Computed values

Formula & Space group & Method & Result \\
\hline
L12 Al₃Sc & - & DFT (PBEsol) & resistivity at 300 K 6 μΩ cm \\
Ca3AsCl3 & Pm-3m & DFT (r2SCAN) & magnetic moment 0.0 μB/atom \\